First-principles data

* Zn₃Pd₄Zr [R3̄m]: r2SCAN meta-GGA NN Pd–Zn separation 2.53 Å, NN Zr–Pd separation 2.73 Å
* AlGa₂Sb₃ [I4̄m2], Al vacancy, defect formation energy minimized over growth conditions: r2SCAN+rVV10 with HSE06 band edges defect formation energy with E_F halfway between the VBM and CBM 1.57 eV
* orthorhombic Fe3B [Pnma]: r2SCAN meta-GGA net magnetic moment μ 1.79 μB/atom
* Fe₂BP₃O₁₂ [P6₃/m], B_Fe–Fe_B double antisite, charge: 0: r2SCAN+U (remark: ends as another defect, in which an exchanged atom lies far from the site that it was given) energy required to interchange two atoms on nearby lattice sites 4.29 eV
* Si4GeC3 [P-43m], -1.6% biaxial strain in the (001) plane: rMS-RPBEl volume 12.6 A^3/atom
* Ga₃PdLa [I4̄m2]: r2SCAN+rVV10 compression modulus 97 GPa
* ordered Hf₀.₇₅Ti₀.₂₅C [Cmmm]: r2SCAN meta-GGA electronic DOS at the Fermi energy 0.12 per eV per atom
* SnGa₆La₂ [P3̄m1]: r2SCAN meta-GGA La 5d projected DOS at the Fermi level (states/eV per La atom) 0.48, La 4f projected DOS at the Fermi level (states/eV per La atom) 0.13, Ga 4s projected DOS at the Fermi level (states/eV per Ga atom) 0.052, Ga 4p projected DOS at the Fermi level (states/eV per Ga atom) 0.22, Sn 5s projected DOS at the Fermi level (states/eV per Sn atom) 0.14, Sn 5p projected DOS at the Fermi level (states/eV per Sn atom) 0.16
* Au3VSe4 [P-43m]: r2SCAN+SOC E_g (r2SCAN+SOC) 0.74 eV
* bodieite (Bi₂SO₁₀Te₂), Te vacancy, defect formation energy minimized over growth conditions: r2SCAN with HSE06 band edges (remark: further charges may be stable) ΔE_f(q = +2) with the Fermi energy at the VBM 1.53 eV, ΔE_f(q = +1) with the Fermi energy at the VBM 2.50 eV, ΔE_f(q = 0) with the Fermi energy at the VBM 4.02 eV, ΔE_f(q = -1) with the Fermi energy at the VBM 6.50 eV, ΔE_f(q = -2) with the Fermi energy at the VBM 8.59 eV, ΔE_f(q = -3) with the Fermi energy at the VBM 11.12 eV
* SrRh4Ge6 [I-42m]: r2SCAN meta-GGA principal component of the electric field gradient at the strontium site 8.30 ×10²¹ V/m², EFG asymmetry parameter η at the Sr site 0.00, absolute value of the nuclear quadrupole coupling constant of strontium 61.2 MHz, highest pure quadrupole resonance frequency of strontium 10.2 MHz, principal component of the electric field gradient at the rhodium site 5.69 ×10²¹ V/m², EFG asymmetry parameter η at the Rh site 0.70
* NiGeTe [Pmn2₁]: r2SCAN meta-GGA shear modulus G 51.2 GPa, Young's modulus E 131 GPa, Poisson ratio 0.27, ρ 7.50 g cm⁻³, bulk modulus 96.2 GPa, universal elastic anisotropy (A_U) 1.1
* Fe₁₇Gd₂C₃ [R3̄m]: r2SCAN meta-GGA C 2p electron count per atom (filled states) 3.4, occupied C 2p band centre relative to E_F -4.51 eV
* ZnNa₆O₄ [P6₃mc]: r2SCAN+rVV10 volume 12.8 A^3/atom
* RbGeIO₆ [P312], 600 K: r2SCAN meta-GGA frequency ω at which the normalized cumulative κ_L of 100 nm grains reaches 50% 94 1/cm, frequency ω at which the normalized cumulative κ_L of 100 nm grains reaches 90% 314 1/cm
* MoW₂Si [P4₂/mmc]: PET-OMAD-S (machine-learned potential) lowest zone-center optical phonon frequency (negative if imaginary) 110.6 1/cm
* cubic double perovskite TaAlSr₂O₆, under biaxial strain of +1% in the (110) plane: HSE06+BSE binding energy E_b of the lowest-energy direct exciton 0.694 eV, R at 589 nm 13.87 %, real part of the complex refractive index at 589 nm 2.187
* cubic Ca₂Ge, interstitial Ge: r2SCAN with HSE06 band edges (remark: further charges may be stable) ZPL (h⁺ capture at q = +1) 0.61 eV, reorganization energy for hole capture by the q = +1 defect 0.15 eV, luminescence band maximum for radiative capture of a hole by the defect with charge +1 0.46 eV, PL FWHM (300 K, hole capture, initial charge +1) 0.21 eV
* ordered Hf₀.₂Zr₀.₈Zn(001) [P4/mmm], outermost layer Zr, subsurface Zn, Zr, Zn, Zr, Zn and Hf: r2SCAN meta-GGA work function 4.05 eV
* AlNi₉Sc₂ [P4/mmm]: r2SCAN meta-GGA shear modulus G 84.7 GPa, Young's modulus E 218 GPa, Poisson ratio 0.29, ρ 7.50 g cm⁻³, bulk modulus 173 GPa, universal elastic anisotropy (A_U) 0.72
* Sr2LaSi4 [Immm]: r2SCAN meta-GGA shortest Si–Si bond length 2.37 Å, NN Sr–Si separation 3.19 Å, NN La–Si separation 3.29 Å
* NbInO₄ [P2/c], 300 K: r2SCAN meta-GGA 100 × F_cubic/F_harmonic at classical thermal displacements 15, percent 4-phonon contribution to τ⁻¹ of heat-carrying phonons 4, coherence contribution to lattice thermal conductivity in percent 4
* CsCl-type BaO: AK13 electron band mass 0.55 m_0 [expt.: BaO (phase not stated): electron mass = 0.86 m_e (500 to 700 K, polaron, Hall mobility)]
* Sc3Zr2Zn [P4/mmm]: r2SCAN meta-GGA (remark: The state that began with all its spins parallel has lost its moments, and lies 5.1 meV per spin above this order in r2SCAN, which is far less than parallel spins do in the model. So its spins don't follow the model, and none of these values can be relied on) Néel temperature T_N 137 K, magnetic ordering temperature in the mean-field approximation 179 K, magnon bandwidth W 213 meV
* BaZrGe2O7 [C2]: r2SCAN shifted to the HSE06 gap long-wavelength refractive index 1.82, electronic part of the relative permittivity (ε_el) 3.33, real part of the complex refractive index at 589 nm 1.85, long-wavelength Δn 0.043, optical anisotropy Δn (589 nm) 0.044, Abbe value 45
* Cu₂Rh₄Y₂B [I4/mmm]: r2SCAN meta-GGA volume-normalised absorption cross-section of a small spherical particle in water over 400–700 nm 12 μm²/μm³, volume-normalised absorption cross-section of a small spherical particle in water over 700–1350 nm 3.6 μm²/μm³
* Aem2 Bi2TeO5(100) on P-43m Cu3TaSe4(110): r2SCAN+rVV10 with HSE06 band edges valence band step from Cu₃TaSe₄ to Bi₂TeO₅ -1.44 eV, conduction band step from Cu₃TaSe₄ to Bi₂TeO₅ -0.75 eV
* YFe2CmO6 [Pmc21]: r2SCAN+U mean Bader charge on yttrium atoms 2.25 e, mean Bader charge on iron atoms 1.89 e, mean net atomic charge of curium from Bader analysis 2.11 e, mean Bader charge on oxygen atoms -1.36 e
* In3AlSb4 [P-43m], (100) surface: r2SCAN+rVV10 surface ionization potential (IP) 4.41 eV
* CoMnZrGe [F4̄3m], under biaxial strain of -3% in the (001) plane: DFT (PBEsol) lowest zone-center optical phonon frequency (negative if imaginary) 185.2 1/cm
* CrSc₂MnO₆ [P2₁/c]: r2SCAN+U and HSE06 ε(0) 17.2
* Be₃Ni₄Li(211) [Im3̄m], spin-restricted: r2SCAN meta-GGA E_surf 2.41 J/m²